With r²SCAN, we obtain for Sr₃SiO₅ (tristrontium silicate) (P4̄3m) a unit-cell volume (9 atoms) of 142.8 Å³.
Calculations on Al₄SiO₄ (Cmc2₁) with SevenNet-l3i5 (machine-learned potential) yield a unit-cell volume of 572.8 Å³ and a number of atoms in the cell of 36.
Calculations on BePr₃PSe₄ (P4̄3m) with PET-OMat-S (machine-learned potential) yield a unit-cell volume (Z = 1) of 252.5 Å³ and a volume per atom of 28.06 Å³.
Calculations on PdPt₂Ni₈ (C2/m) with EAM (force field) yield a unit-cell volume (Z = 2) of 258.6 Å³.